Calculations on Mn2CuCaBa2F14 in C2/c with r2SCAN+U yield a stiffness coefficient c46 of -0.2 GPa.
With DFT-r2SCAN, we obtain for NaBH4 in Pnma a stiffness coefficient c11 of 34.6 GPa, a stiffness coefficient c12 of 12.5 GPa, a stiffness coefficient c13 of 13.9 GPa, a stiffness coefficient c22 of 44.0 GPa, a stiffness coefficient c23 of 13.8 GPa and a stiffness coefficient c33 of 38.3 GPa.